Computed values

Within vdW-DF, Pd₃Mg₂Sb (P3̄m1) (+1.2% biaxial strain in the (0001) plane) is found to have a density of states within about 0.2 eV of the Fermi level of 0.344 states/eV per atom and a mean in-plane stress, positive in tension of 1.900 GPa.

TaSe₂ (R3̄m) (+3% biaxial strain in the (0001) plane) was studied in rVV10, where its density of states within about 0.2 eV of the Fermi level equals 0.673 states/eV per atom, its mean Fermi velocity equals 4.119 10⁵ m/s, its energy relative to the unstrained cell equals 16.80 meV/atom and its mean in-plane stress, positive in tension equals 3.653 GPa.

CoRuLaSi₂ (I4̄m2) was studied in DFT-LDA, where its density of states within about 0.2 eV of the Fermi level equals 0.531 states/eV per atom.

Within r2SCAN+D3(BJ), FeCl2F6 (R-3) (at 6 GPa) is found to have a density of states within about 0.2 eV of the Fermi level of 0.549 states/eV per atom, a spin polarisation near the Fermi level of 99.97 % and a largest spin moment on one atom of 2.428 μB.

MnP-type NiSi (Pnma) (-1% biaxial strain in the (100) plane) was studied in DFT-LDA, where its density of states within about 0.2 eV of the Fermi level equals 0.232 states/eV per atom, its energy relative to the unstrained cell equals 2.347 meV/atom and its mean in-plane stress, positive in tension equals -3.362 GPa.

Ni₂Pt₃Ir₅ (Cm) (Cm order with 50% unlike pairs) was studied in DFT (PBEsol), where its density of states within about 0.2 eV of the Fermi level equals 1.318 states/eV per atom and its energy relative to the Cm order with 52% unlike pairs equals 3.017 meV/atom.

Within DFT (PBEsol), the (100) surface of UMoC2 (Pnma) (11.2 Å film) is found to have a density of states within about 0.2 eV of the Fermi level of 1.221 states/eV per atom.

CuTi (Pm-3m) (on the lattice of CuZr) was studied in DFT (PBEsol), where its density of states within about 0.2 eV of the Fermi level equals 0.877 states/eV per atom, its mean Fermi velocity equals 2.761 10⁵ m/s, its spin polarisation near the Fermi level equals 1.54 % and its largest spin moment on one atom equals 0.552 μB.

Within optB86b-vdW+U+SOC, TlTmTe₂ (R3̄m) (remark: not the ground state; doubtful: the run may have ended in a false, metastable or unconverged electronic or spin state) is found to have a density of states within about 0.2 eV of the Fermi level of 0.760 states/eV per atom, a largest spin moment on one atom of 1.718 μB and a largest orbital moment on one atom, in size of 2.560 μB.

Within r2SCAN+rVV10, ordered PbGe₀.₆Si₀.₄ (R3m) is found to have a density of states within about 0.2 eV of the Fermi level of 0.379 states/eV per atom.

Within DFT-LDA, Ga₂Mn₂Sc₂C (C2/m) (at 10 GPa) is found to have a density of states within about 0.2 eV of the Fermi level of 0.560 states/eV per atom.

Zr3Se2 (I4/mmm) (at 4.5 GPa) was studied in r2SCAN+D3(BJ)-ATM, where its density of states within about 0.2 eV of the Fermi level equals 0.357 states/eV per atom.

Within HSE06 hybrid DFT, Ag₃AuNi₂ (P4/mmm) is found to have a density of states within about 0.2 eV of the Fermi level of 0.250 states/eV per atom, a spin polarisation near the Fermi level of -5.58 % and a largest spin moment on one atom of 1.040 μB.

Within r2SCAN meta-GGA, Zn₄OTe₃ (P4̄3m) (-1.5% biaxial strain in the (001) plane) (remark: doubtful) is found to have a density of states within about 0.2 eV of the Fermi level of 0.105 states/eV per atom.

Hg₄SnSe₂Te₃ (R3m) was studied in TASK, where its density of states within about 0.2 eV of the Fermi level equals 0.252 states/eV per atom.

Within DFT (PBEsol), GaInV₄C₂ (P6̄m2) is found to have a density of states within about 0.2 eV of the Fermi level of 0.587 states/eV per atom, a shear modulus (Hill average) of 124.3 GPa, a Young's modulus (Hill average) of 303.0 GPa, an elastic constant C11 of 345.1 GPa, an elastic constant C12 of 84.27 GPa and an elastic constant C13 of 113.0 GPa.

MoCrV₈ (C2/m) (on the lattice of TaV8Mo) was studied in HSE06 hybrid DFT, where its density of states within about 0.2 eV of the Fermi level equals 1.101 states/eV per atom.

Within HSE06 hybrid DFT, Sr₂Ba₅(112̄0) (R3̄m) (6.8 Å film) is found to have a density of states within about 0.2 eV of the Fermi level of 1.026 states/eV per atom.

Within PBEsol+SOC, Ag₂Mn (P4/nmm) (remark: not the ground state) is found to have a density of states within about 0.2 eV of the Fermi level of 0.458 states/eV per atom, a largest spin moment on one atom of 3.188 μB and a largest orbital moment on one atom, in size of 0.004 μB.

Within r2SCAN+SOC, InScLu (P4/nmm) (on the lattice of LaScIn) is found to have a density of states within about 0.2 eV of the Fermi level of 1.317 states/eV per atom.

Ni₂Pt₂Co₃Fe₃ (Pm) was studied in mBEEF, where its density of states within about 0.2 eV of the Fermi level equals 0.564 states/eV per atom, its spin polarisation near the Fermi level equals -56.58 % and its largest spin moment on one atom equals 3.012 μB.

Within r2SCAN+rVV10, TiZnIn2 (P4/mmm) is found to have a density of states within about 0.2 eV of the Fermi level of 0.313 states/eV per atom.

SnIr₇ (Fm3̄m) (on the lattice of Ir7Al) was studied in DFT (PBEsol) (remark: doubtful: the average over energy may be far from the value at the Fermi level itself, and can even change the other way), where its density of states within about 0.2 eV of the Fermi level equals 0.735 states/eV per atom.

Within GAM, ZnCu₅Au₄(010) (C2/m) (5.8 Å film) is found to have a density of states within about 0.2 eV of the Fermi level of 0.340 states/eV per atom.